DFT results

Ru2Rh (I4/mmm)
functional: PBEsol+DMFT
Sommerfeld constant: 7.416 mJ/(mol K²)

Ta2VTe2Se4 (P3m1)
functional: r2SCAN+rVV10
distance to the convex hull: 73 meV/atom
atomization energy per atom: 4.90 eV/atom
total density of states (TDOS) at EF: 0.32 per eV per atom
band-structure Sommerfeld coefficient γ_band: 6.75 mJ/(mol K²)
volumetric mass density: 7.50 g/cm³
energy of formation including the spin-orbit interaction: -0.741 eV/atom